DFT results

La$_3$InS$_6$ (Cmc2$_1$, orthorhombic) by r2SCAN and r2SCAN+rVV10 → ε$_{inf}$ 5.83, ε$_{ion}$ 7.37, refraction index 2.41, birefringence 0.079, sub-gap reflectivity R 0.171, electronic polarizability 39.3 Å³ per formula unit